DFT results

compound; space group; theory; remark; energy of formation [eV/atom]
Rb2NaAu7; Cmmm; DFT-r2SCAN; -; -0.28
KNa3(SeO3)2; P-3; DFT-r2SCAN; -; -1.56
Cs2Cu3SnF12; P21/c; r²SCAN+U; -; -2.46
C14H12Br2N2Pb; C2/c; r²SCAN+rVV10; -; -0.13
Ca2ScAg3; P4/mmm; WC; -; -0.30
Y4CuZn; P4/mmm; DFT-r2SCAN; -; -0.17
Ca2AcNbN4; Pmn2_1; DFT-r2SCAN; -; -1.39
Rb3TlNp3S8; R-3m; r²SCAN+rVV10; -; -1.58
C10H10Cl2O3; P2_1; r²SCAN+rVV10; -; -0.30
ThGe2; Cmcm; DFT-r2SCAN; -; -0.65
TaCuTe5; Cmcm; rev-vdW-DF2; doubtful: it includes the strain energy of another functional's geometry; -0.18
NaTlAl2(CN2)4; P2_12_12; DFT-r2SCAN; -; -0.45
La2Rh5Cu2In; P4/mbm; DFT-r2SCAN; -; -0.47
LaHfSbO6; P2_1/m; r²SCAN+rVV10; -; -3.03
Ba3MgZn; Cmcm; DFT-r2SCAN; -; -0.07
Ga2BP3; I-4m2; PET-OMAD-S (machine-learned potential); -; -0.24